1. sulvanite Cu3VS4 [P-43m], native vanadium interstitial: r²SCAN with HSE06 band edges transition level above valence band (+2/+1) 0.57 eV, transition level below conduction band (+2/+1) 1.47 eV
2. olivine-type Mg2GeS4, sulfur vacancy (V_S), 8d: 0.17, 0.52, 0.25: DD-RSH-CAM (remark: further charges may be stable) transition level above valence band (+2/+1) 1.57 eV, transition level below conduction band (+2/+1) 2.69 eV, transition level above valence band (+1/0) 1.70 eV, transition level below conduction band (+1/0) 2.56 eV
3. alpha-Al2O3, complex of a hydrogen interstitial defect and an oxygen vacancy (H_i–V_O): r2SCAN (remark: the atom fills the vacancy) transition level above valence band (+3/+1) 1.08 eV, transition level above valence band (+1/-1) 6.21 eV
4. zinc-blende GaAs, complex of an arsenic vacancy and a tellurium-on-arsenic substitution (V_As–Te_As): r2SCAN (remark: the host may rearrange around Te_As–v_As(0); Te_As–v_As can rearrange into a lower defect) transition level above valence band (+2/0) 0.29 eV
5. Li3NbO4 [P2/c], nitrogen-on-oxygen substitution (N_O), Wyckoff position 4g (0.27, 0.39, 0.5): r²SCAN with HSE06 band edges (remark: further charges may be stable) transition level above valence band (+3/+2) 1.52 eV, transition level below conduction band (+3/+2) 3.96 eV, transition level below conduction band (+2/0) 3.84 eV, transition level above valence band (0/-1) 1.88 eV, transition level below conduction band (0/-1) 3.60 eV
6. Ba2Ga6O11 [Pnnm], fluorine-on-oxygen substitution (F_O), Wyckoff position 8h (0.18, 0.55, 0.16): HSE06 transition level above valence band (+1/-1) 4.28 eV, transition level below conduction band (+1/-1) 0.26 eV
7. MgSnAsP [I212121], C on As's site: r²SCAN+rVV10 with HSE06 band edges transition level above valence band (0/-1) 0.04 eV, transition level below conduction band (0/-1) 1.67 eV
8. CuAlS2 [P-4m2], fluorine-on-sulfur substitution (F_S): HSE06 transition level above valence band (+1/-1) 1.72 eV, transition level below conduction band (+1/-1) 1.04 eV
9. Sr2Sn [Pnma], native tin interstitial (Sn_i): r²SCAN with HSE06 band edges transition level above valence band (+1/0) 0.14 eV, transition level below conduction band (+1/0) 0.45 eV, transition level above valence band (0/-1) 0.47 eV, transition level below conduction band (0/-1) 0.13 eV, transition level above valence band (-1/-2) 0.58 eV, transition level below conduction band (-1/-2) 0.01 eV
10. 3R-MoTe2 [R3m], molybdenum antisite on the tellurium site (Mo_Te), Wyckoff position 3a (0, 0, 0.42): r²SCAN+rVV10 with HSE06 band edges (remark: further charges may be stable) transition level above valence band (+2/+1) 0.20 eV, transition level below conduction band (+2/+1) 1.04 eV, transition level above valence band (+1/0) 0.37 eV, transition level below conduction band (+1/0) 0.88 eV, transition level above valence band (0/-1) 0.76 eV, transition level below conduction band (0/-1) 0.49 eV
11. MgGeSb2 [I-42d], Ge vacancy: r²SCAN+rVV10 with HSE06 band edges (remark: further charges may be stable) transition level above valence band (0/-2) 0.65 eV, transition level below conduction band (0/-2) 0.35 eV
12. LiNb6Cl19 [Pmma], hydrogen interstitial defect (H_i): HSE06 transition level above valence band (+1/0) 0.90 eV, transition level below conduction band (+1/0) 0.78 eV
13. amorphous Hf0.1818Si0.1818N0.1818O0.4545, silicon antisite on the oxygen site (Si_O), arithmetic mean over sites: HSE06 (remark: this method failed its lab check in oxides; a learned potential made the glass) transition level above valence band (+2/-1) 2.94 eV, transition level below conduction band (+2/-1) 1.45 eV
14. Y4Hf3O12 [P-1], native hafnium interstitial (Hf_i): DD-RSH-CAM transition level above valence band (+4/+2) 5.35 eV, transition level below conduction band (+4/+2) 2.02 eV, transition level above valence band (+2/+1) 5.82 eV, transition level below conduction band (+2/+1) 1.55 eV
15. HfZrO4 [Pc], Mg on Hf's site next to Sc on Hf's site, an ordered alloy: HSE06 (remark: the host may rearrange around Mg_Hf–Sc_Hf(0)) transition level above valence band (0/-1) 0.92 eV, transition level below conduction band (0/-1) 4.66 eV
16. Ag2ZnSnTe4 [I-4], fluorine-on-tellurium substitution (F_Te): HSE06 (remark: further charges may be stable) transition level above valence band (+1/-1) 0.50 eV, transition level below conduction band (+1/-1) 0.38 eV
17. gamma-Mg2SiO4, silicon antisite on the magnesium site (Si_Mg): HSE06 transition level above valence band (+2/0) 5.02 eV, transition level below conduction band (+2/0) 1.96 eV, transition level above valence band (0/-1) 6.69 eV, transition level below conduction band (0/-1) 0.29 eV
18. SrNb2O6 [P21/c], interstitial H: r²SCAN with HSE06 band edges (remark: further charges may be stable) transition level above valence band (+1/0) 4.08 eV, transition level below conduction band (+1/0) 0.45 eV
19. La2WO6 [Pmn21], O vacancy, site 2a at 0 0.01 0.54: HSE06 (remark: further charges may be stable) transition level above valence band (+2/+1) 3.54 eV, transition level below conduction band (+2/+1) 0.80 eV
20. 2H-CuScO2, scandium antisite on the copper site (Sc_Cu): r²SCAN with HSE06 band edges (remark: further charges may be stable) transition level above valence band (+2/+1) 2.03 eV, transition level below conduction band (+2/+1) 1.63 eV, transition level above valence band (+1/0) 2.49 eV, transition level below conduction band (+1/0) 1.18 eV, transition level above valence band (0/-1) 2.74 eV, transition level below conduction band (0/-1) 0.93 eV
21. Sr2NbN3 [C2/c], interstitial Nb: DD-RSH-CAM transition level above valence band (+5/+3) 1.40 eV, transition level below conduction band (+5/+3) 2.48 eV, transition level above valence band (+3/+2) 1.91 eV, transition level below conduction band (+3/+2) 1.97 eV, transition level above valence band (+2/+1) 2.16 eV, transition level below conduction band (+2/+1) 1.72 eV
22. RhSnS [P21/c], arsenic-on-sulfur substitution (As_S): r²SCAN with HSE06 band edges transition level above valence band (0/-1) 0.01 eV, transition level below conduction band (0/-1) 0.55 eV
23. GaAl3As4 [P-43m], Al vacancy: r²SCAN with HSE06 band edges (remark: further charges may be stable) transition level above valence band (+3/+1) 0.39 eV, transition level below conduction band (+3/+1) 1.51 eV, transition level above valence band (+1/-1) 0.63 eV, transition level below conduction band (+1/-1) 1.27 eV, transition level above valence band (-2/-3) 1.36 eV, transition level below conduction band (-2/-3) 0.54 eV
24. Ba2InTaO6 [Fm-3m], cobalt-on-tantalum substitution (Co_Ta): r²SCAN with HSE06 band edges transition level above valence band (-1/-2) 2.38 eV, transition level below conduction band (-1/-2) 3.50 eV, transition level above valence band (-2/-3) 3.42 eV, transition level below conduction band (-2/-3) 2.46 eV, transition level above valence band (-3/-4) 5.70 eV
25. AgInS2 [R-3m], native indium interstitial (In_i): r²SCAN with HSE06 band edges (remark: further charges may be stable) transition level above valence band (+1/0) 0.90 eV, transition level below conduction band (+1/0) 0.01 eV
26. Sc4In2O9 [P-3c1], hydrogen interstitial defect (H_i): HSE06 transition level above valence band (+1/-1) 4.13 eV, transition level below conduction band (+1/-1) 1.29 eV
27. TiO2(B) [C2/m], hydrogen interstitial defect (H_i): r²SCAN with HSE06 band edges (remark: further charges may be stable) transition level above valence band (+1/0) 4.00 eV, transition level below conduction band (+1/0) 0.38 eV
28. HgCd2Se2S [Cmc21], indium-on-cadmium substitution (In_Cd): DD-RSH-CAM transition level above valence band (+1/0) 1.59 eV, transition level below conduction band (+1/0) 0.00 eV
29. Cu2CdGeSe3S [Cm], nitrogen-on-sulfur substitution (N_S): DD-RSH-CAM transition level above valence band (0/-1) 0.85 eV, transition level below conduction band (0/-1) 0.55 eV
30. alpha-quartz SiO2 [P3221], B on Si's site next to interstitial Na: r2SCAN transition level above valence band (+1/0) 0.26 eV
31. beta-Li3TaO4 [C2/c], magnesium-on-lithium substitution (Mg_Li), Wyckoff site 8f, x = 0.04, y = 0.1, z = 0.13: HSE06 (remark: further charges may be stable) transition level above valence band (+1/-1) 5.24 eV, transition level below conduction band (+1/-1) 0.97 eV, transition level above valence band (-1/-3) 5.57 eV, transition level below conduction band (-1/-3) 0.64 eV
32. Sr9Cu2Zn4O14 [C2/m], zinc vacancy (V_Zn), atomic position 4i: 0.39, 0, 0.8: r²SCAN with HSE06 band edges (remark: further charges may be stable) transition level above valence band (-1/-2) 0.90 eV, transition level below conduction band (-1/-2) 2.73 eV